crystal & symmetry & case & method & mean NN distance [Å] & mean distance between the indium site and the 4 closest atoms [Å] \\
\hline
SrHg2In2 & #139 & using the SrHg2Al2 cell parameters & r2SCAN meta-GGA & 2.843 & 2.794 \\